| compound | space group | case | theory | remark | result |
|---|---|---|---|---|---|
| Ba2MnO6Zr | Fm-3m | - | DD-PBE0 | not the ground state | magnetic moment 0.30 μB per atom |
| CuSe2 | P63/mmc | - | r2SCAN | - | EFG tensor eigenvalue V_zz for Cu -0.55 ×10²¹ V/m²; η_Q(Cu) 0.00; modulus of the copper nuclear quadrupole coupling e²Qq/h 2.92 MHz; frequency of the uppermost Cu NQR line 1.46 MHz; EFG tensor eigenvalue V_zz for Se 36.8 ×10²¹ V/m²; η_Q(Se) 0.00 |
| Mn3Pt | P-4m2 | calculated at 300 K | r2SCAN | - | cubic force at classical thermal amplitudes (% of harmonic) 16; percent of heat-carrying phonon scattering due to four-phonon processes 6; tunnelling contribution as a percentage of thermal conductivity 3 |
| B10CoY2 | Pbam | - | r2SCAN | - | ħω_p (intraband, unscreened) 3.24 eV; lowest principal unscreened plasma frequency 2.66 eV; solar absorptance α_s (opaque) 59 %; visible light transmittance of a 10 nm film 35 %; interband ε_2 averaged over 800–2500 nm 12 |
| amorphous GaO0.91N0.39/gallium nitride interface | - | - | dielectric-dependent PBE0 | a learned potential made the glass | theoretical band-gap energy of the gate insulator 3.331 eV |
| ordered CaGe0.5Si0.5N2 | I-4 | germanium vacancy defect (VGe) | r2SCAN with HSE06 band edges | further charges may be stable | zero-phonon line for electron capture in charge state -3 2.31 eV; relaxation energy for electron capture in charge state -3 0.78 eV; mean phonon energy ħω for electron capture at q = -3 64 meV; classical ΔE_b for nonradiative electron capture at charge -3 0.75 eV; vertical emission energy for radiative electron capture by the -3 state 1.53 eV; emission FWHM at 300 K for electron capture in charge state -3 0.57 eV |
| ordered Pb2CdS1.5Se1.5 | C2/m | +0.75% strain applied along the [010] axis | HSE06 | - | theoretical lowest direct band-gap energy E_dir 1.129 eV; E_strained − E_unstrained 0.315 meV/atom; uniaxial stress (+ tensile, − compressive) 0.519 GPa |
| BaCl8SnZn2 | P-3 | - | r2SCAN+rVV10 | - | EFG tensor eigenvalue V_zz for Ba -1.73 ×10²¹ V/m²; η_Q(Ba) 0.00; modulus of the barium nuclear quadrupole coupling e²Qq/h 9.84 MHz; frequency of the uppermost Ba NQR line 4.92 MHz; EFG tensor eigenvalue V_zz for Zn 0.13 ×10²¹ V/m²; η_Q(Zn) 0.00 |
| Ir5Pt3 | P4/mmm | - | PBEsol | - | lowest Γ-point phonon frequency excluding acoustic modes (imaginary reported as negative) 51.46 cm^-1 |
| Bi3Hf4 | I-43d | - | r2SCAN | - | E_f -0.11 eV atom⁻¹ |
| FeIn2O6Pb | R3 | - | r2SCAN+U | - | number of 6s electrons per lead atom in filled states 1.4; centre of gravity of the occupied Pb 6s states with respect to the Fermi energy -6.78 eV; number of 6p electrons per lead atom in filled states 0.9; centre of gravity of the occupied Pb 6p states with respect to the Fermi energy -4.34 eV; number of 3d electrons per iron atom in filled states 5.6; centre of gravity of the occupied Fe 3d states with respect to the Fermi energy -6.49 eV |
| F7SnY | P21 | - | r2SCAN | - | maximum Pockels coefficient r_max 0.77 pm/V; maximum electro-optic figure of merit n³r 2.45 pm/V; largest n³r divided by the dielectric constant along the field 0.38 pm/V |
| MnRbSe2Tl | C2/m | - | r2SCAN+rVV10 | - | VB1–VB2 splitting in the spin channel of the VBM 0.01 eV |
| B4CsH16Y | I41/a | - | r2SCAN | - | number of 5p electrons per cesium atom in filled states 6.0; centroid of the occupied Cs 5p PDOS (E_VBM = 0) -5.46 eV; number of 4d electrons per yttrium atom in filled states 1.6; centroid of the occupied Y 4d PDOS (E_VBM = 0) -1.81 eV; number of 2p electrons per boron atom in filled states 2.7; centroid of the occupied B 2p PDOS (E_VBM = 0) -0.81 eV |
| Cu3H2Mo2O10 | P-1 | - | r2SCAN+U | - | theoretical energy band gap 2.20 eV |
| CLa2MnZn | P4/mmm | - | r2SCAN | - | average Bader charge of La 1.36 e; average Bader charge of Mn 0.22 e; average Bader charge of Zn -1.11 e; average Bader charge of C -1.84 e |
| Pnna bismuth niobate (100)/Pnma SrCaGe (101) stack | - | - | r2SCAN+rVV10 with HSE06 band edges | - | E_v(BiNbO4) - E_v(SrCaGe) -3.00 eV; E_c(BiNbO4) - E_c(SrCaGe) 0.286 eV |
| MgRuRhSb | F-43m | - | r2SCAN | - | cell volume per atom 15.4 Å³ per atom |
| C11H17NO9Zn | P1 | - | r2SCAN+rVV10 | - | average Bader volume of N 13.2 Å3; average Bader volume of H 3.9 Å3; average Bader volume of Zn 9.4 Å3; average Bader volume of C 8.8 Å3; average Bader volume of O 17.2 Å3 |
| Ag2ZnSiTe4 | I-4 | Te vacancy | HSE06 | further charges may be stable | (2+/0) level relative to the valence band maximum 0.13 eV; (2+/0) level's depth below the conduction band minimum 1.43 eV; (0/2-) level relative to the valence band maximum 1.16 eV; (0/2-) level's depth below the conduction band minimum 0.40 eV |
| RuGa3 | P42/mnm | B on Ga's site, site 4c at 0 0.5 0, in the growth that favours it most | r2SCAN with HSE06 band edges | - | ΔE_f(q = 0) with the Fermi energy at the VBM 1.49 eV |
| O4SiTi | F-43m | - | r2SCAN | - | frequency of the strongest IR mode 932 cm^-1; integrated intensity of the strongest infrared absorption band 7245 km/mol; total intensity of the IR-active modes 8362 km/mol; maximum polar-mode LO frequency ω_LO 1138 cm^-1 |
| cubic ITl | - | electron transport | HSE06+SOC | - | 900 K Seebeck coefficient when doped to 1e+18 carriers per cubic centimeter -468 μV K⁻¹; 900 K Seebeck coefficient when doped to 1e+19 carriers per cubic centimeter -275 μV K⁻¹; 900 K Seebeck coefficient when doped to 1e+20 carriers per cubic centimeter -112 μV K⁻¹ |
| Fm-3m palladium (110)/Ia-3 gadolinium oxide (110) junction | - | - | r2SCAN+rVV10 | - | d_min (film–substrate) 2.04 Å; dipole potential step across the interface 2.19 eV |
| As3Ga4In3P4 | R3m | - | HSE06 | - | E_f -0.37 eV atom⁻¹ |
| Pt2RhZn | Pmm2 | - | WC | - | DOS within ~0.2 eV of E_F 1.274 states/eV per atom; ⟨v_F⟩ 2.480 10⁵ m/s |
| Cl6InTlZr | P-31c | - | r2SCAN+rVV10 | - | EFG tensor eigenvalue V_zz for Tl 5.71 ×10²¹ V/m²; η_Q(Tl) 0.00; EFG tensor eigenvalue V_zz for In 2.45 ×10²¹ V/m²; η_Q(In) 0.00; modulus of the indium nuclear quadrupole coupling e²Qq/h 45.8 MHz; frequency of the uppermost In NQR line 7.63 MHz |
| AsNiS4 | C2/m | - | r2SCAN+rVV10 | - | DOS within ~0.2 eV of E_F 0.553 states/eV per atom |
| Zr2Fe3Ni | P63/mmc | - | r2SCAN | - | EFG tensor eigenvalue V_zz for Ni -0.71 ×10²¹ V/m²; η_Q(Ni) 0.00; modulus of the nickel nuclear quadrupole coupling e²Qq/h 2.79 MHz; frequency of the uppermost Ni NQR line 1.40 MHz |
| MgHf2Pt2 | P4/mbm | - | r2SCAN | - | cell volume per atom 19.1 Å³ per atom |
| Ge2Mg2NiRu | Ibam | - | r2SCAN | - | EFG tensor eigenvalue V_zz for Ge -4.79 ×10²¹ V/m²; η_Q(Ge) 0.55; modulus of the germanium nuclear quadrupole coupling e²Qq/h 22.7 MHz; frequency of the uppermost Ge NQR line 3.69 MHz |
| 4H-CSi | - | oxygen atom occupying a carbon lattice site (OC), 2b site (1/3, 2/3, 0.44) | r2SCAN with HSE06 band edges | further charges may be stable | number of unpaired spins in charge state +2 0.00; number of unpaired spins in charge state +1 1; number of unpaired spins in charge state 0 0.00 |